Simulation summary

Within DFT (r2SCAN), Be2PN3 (Cmc21) is found to have an electron Fröhlich coupling constant α of 0.90, an Eb of the large electron polaron of 118.8 meV, an electron large-polaron effective mass of 0.677 mₑ, a Fröhlich coupling constant for holes of 1.21, a large hole polaron binding energy of 160.0 meV and a large-polaron mass m_pol (holes) of 1.302 mₑ.